First-principles data

## YSc2IO8 in Cmmm
r²SCAN results
O 2p PDOS per atom integrated over occupied states: 5.0
occupied O 2p band center relative to the valence band maximum: -2.34 eV

## Sr2Pd3In in R-3m
r²SCAN results
spectral extent of optical hyperbolicity: 0.00 eV
average interband ε₂ between 800 and 2500 nm: 36